Calculated properties

Mg2Zn2SnGe3O12 (R3); GGA-PBE; alloy formation enthalpy from the R3 parent compounds MgZnSn2O6 and MgZnGe2O6: 15.58 meV per atom